Calculated properties

| Crystal | Symmetry | Theory | Perceptual lightness L* | Color coordinate a* | Colour coordinate b* | C* (CIELAB color) |
|---|---|---|---|---|---|---|
| Zn5NiSc | P4/mmm | DFT-r2SCAN | 82 | -5 | 7 | 9 |
| MgAg5 | Cmmm | DFT-r2SCAN | 97 | -6 | 16 | 17 |
| AlAu6Mn | I4/mmm | DFT-r2SCAN | 81 | 1 | 7 | 7 |
| AlGaFe | I4mm | DFT-r2SCAN | 76 | 3 | -4 | 5 |
| RhS4 | P21/c | r2SCAN+rVV10 | 67 | 4 | 1 | 4 |
| GaZn2Rh3 | Cmmm | DFT-r2SCAN | 75 | -2 | -1 | 2 |
| IrFe3Hf2 | R-3m | DFT-r2SCAN | 81 | 3 | 4 | 5 |
| Ag2Ba5N2 | C2/m | r2SCAN+rVV10 | 67 | 1 | 2 | 2 |
| SnIn2Mg3 | Cmmm | DFT-r2SCAN | 88 | -2 | -7 | 7 |
| KCePdSe3 | P21/m | r2SCAN+rVV10 | 58 | 0.00 | 3 | 3 |
| LaIr3P | I4mm | DFT-r2SCAN | 78 | 3 | 4 | 5 |
| ZnAuZr | P63/mmc | DFT-r2SCAN | 82 | 1 | 4 | 4 |
| CaCu6Sn6 | Immm | DFT-r2SCAN | 87 | -1 | 2 | 2 |
| Ir3Rh | Pm-3m | DFT-r2SCAN | 90 | 0.00 | 0.00 | 0.00 |
| RuNiBaP2 | I-4m2 | DFT-r2SCAN | 69 | 5 | 5 | 7 |
| Pd2Hf | Cmcm | DFT-r2SCAN | 74 | 1 | 3 | 3 |